Calculated properties

When NaRb2N (space group C2, No. 5) is calculated with MACE-MPA-0 (machine-learned potential) (remark: doubtful), the formation energy from the elements is 0.41 eV/atom. We ran BLYP on alpha-BiB3O6 (space group C2, No. 5) (remark: it relaxed far from the starting structure) and found that its formation energy from the elements is -2.24 eV/atom. When LaYPd2Ga2 (space group P-3m1, No. 164) is calculated with MACE-MPA-0 (machine-learned potential), the formation energy from the elements is -0.86 eV/atom. When Sr3LaRu2Ta2O12 (space group P-1) is calculated with r2SCAN, the formation energy from the elements is -2.81 eV/atom. We ran r2SCAN on LaY3Hf3ZrO14 (space group R-3m, No. 166) and found that its formation energy from the elements is -3.92 eV/atom. We ran r2SCAN+rVV10 on Sr2HgO2I2 (space group C2/m, No. 12) and found that its formation energy from the elements is -2.01 eV/atom. When CdMgSe2 (space group Pmc2_1, No. 26) is calculated with r2SCAN+SOC, the formation energy from the elements is -1.11 eV/atom. We ran r2SCAN on CuIn2PS2 (space group I-4m2, No. 119) and found that its formation energy from the elements is -0.54 eV/atom. When ScPd6As (space group P4/mmm) is calculated with r2SCAN, the formation energy from the elements is -0.53 eV/atom. We ran r2SCAN+U on K2InPuBr6 (space group P21/c) and found that its formation energy from the elements is -1.75 eV/atom. When Cm3CoAl3Ge2 (space group P-62m, No. 189) is calculated with r2SCAN, the formation energy from the elements is -0.64 eV/atom. When half-Heusler HfRhAs (space group F-43m, No. 216) is calculated with r2SCAN, the formation energy from the elements is -1.09 eV/atom. We ran LDA on C9H14F6N2O4 (space group P21) (remark: doubtful: it includes the strain energy of another functional's geometry) and found that its formation energy from the elements is -0.90 eV/atom. We ran HSE06 on LuCuS2 (space group P-42_1m, No. 113) and found that its formation energy from the elements is -1.54 eV/atom. We ran optPBE-vdW on Cs2LiMnCl6 (space group Fm-3m, No. 225) and found that its formation energy from the elements is -1.83 eV/atom. We ran r2SCAN on Y2CuIn3 (space group P3m1, No. 156) and found that its formation energy from the elements is -0.54 eV/atom. We ran r2SCAN on TiSe2 (space group Pca2_1, No. 29) and found that its formation energy from the elements is -1.07 eV/atom. We ran MACE-MPA-0 (machine-learned potential) on K3Hf2ZrTe6 (space group Cm, No. 8) and found that its formation energy from the elements is -0.93 eV/atom. When Fe2NiAs (space group I-4) is calculated with PBEsol, the formation energy from the elements is -0.12 eV/atom. We ran r2SCAN+rVV10 on Cr2IrSe5 (space group Pm) and found that its formation energy from the elements is -0.60 eV/atom. When In2Sn (space group C2/m, No. 12) is calculated with SOGGA11, the formation energy from the elements is -0.04 eV/atom. We ran r2SCAN+U on a random solid solution of Y0.75La0.25CoO3 (space group Pnma, No. 62) and found that its formation energy from the elements is -2.55 eV/atom. We ran PET-OMat-S (machine-learned potential) on VCuNi (space group P-6m2) and found that its formation energy from the elements is 0.05 eV/atom. We ran vdW-DF3-opt2 on Nb3MoCN2 (space group Immm, No. 71) (remark: doubtful: it includes the strain energy of another functional's geometry) and found that its formation energy from the elements is -0.90 eV/atom.